DFT results

[SOGGA] MoRh in Pmma, #51: unit cell volume = 169.7 Å³, number of atoms in the cell = 12
[SCAN] hafnium germanate (HfGeO₄) in Cmmm, #65: unit cell volume = 130.0 Å³, number of formula units Z = 2
[GGA-PBEsol] Rh₂InP in Pmmn, #59: volume of the unit cell (8 atoms) = 128.6 Å³
[RPBE] SrPbTi₂O₆ in Fm3̄m, #225: cell volume V (Z = 4) = 506.0 Å³
[WC] BaLaO6I in P312: cell volume (Z = 1) = 162.7 Å³
[GGA-PBEsol] LaInNi₂O₆ in R3, #146: unit-cell volume (hexagonal axes, Z = 3) = 320.7 Å³
[r²SCAN] CoCl2 in P42/nmc: unit cell volume = 147.1 Å³, number of atoms in the cell = 6
[rVV10] MoBr₂Cl₂ in C2/m, #12: unit cell volume = 508.1 Å³, number of formula units Z = 4, volume per atom = 25.40 Å³